DFT results

## Ta2BS2 in P-3m1
r2SCAN+rVV10 results
ΔH_f: -1.06 eV/atom

## PdTiS2 in P3m1
derived from perturbation theory for the dielectric response (r2SCAN) results
largest principal refractive index: 6.19
average Born effective charge of Pd: -1.79 e

## Cd2Pb3 in I4/mmm
PBEsol with the coupling to phonons results
electronic specific heat coefficient γ: 12.56 mJ/(mol K²)

## Ga3N2As in I-4m2, tetragonal
DFT-PBEsol results
remark: without LO-TO splitting
ω_max(Γ): 553 cm⁻¹

## Cu2O, doped with 10^18 cm⁻³ Na, grown at 1010 °C with anion share 0.5
VASP (PBEsol) results
acceptor binding energy: 0.145 eV

## Co3La2I in P-3m1, trigonal
DFT-r2SCAN results
mass density: 6.72 g cm⁻³
decomposition energy ΔE_d (compound minus competing phases): 2 meV per atom
cohesive energy (E_coh): 4.39 eV/atom
total DOS at the Fermi energy: 0.51 per eV per atom

## ruthenium diselenide (RuSe2) in I-42d, tetragonal
DFT-r2SCAN results
mass density: 5.64 g cm⁻³
decomposition energy ΔE_d (compound minus competing phases): 488 meV per atom
cohesive energy (E_coh): 3.82 eV/atom
total DOS at the Fermi energy: 0.77 per eV per atom
experimental value: RuSe2 (Pa-3): cohesive energy = 4.59 eV per atom (heats of formation); RuSe2 (pyrite, Pa-3): density = 8.25 g/cm³

## Al2GaSbAs2 in I-4m2, tetragonal
PET-OMAD-S (machine-learned potential) results
ΔH_f: -0.26 eV/atom

## FeNa2SiSe4 in I-4, tetragonal
DFT-r2SCAN results
theoretical band gap: 0.91 eV

## AgLiPo in F-43m, cubic
r2SCAN+rVV10 results
ΔH_f: -0.42 eV/atom

## CuLiF2 in R-3m, rhombohedral
DFT-HSE06 results
theoretical band gap: 3.62 eV

## defect chalcopyrite CdGa2Te4 in I-4
DFT-PBEsol results
bulk modulus: 31 GPa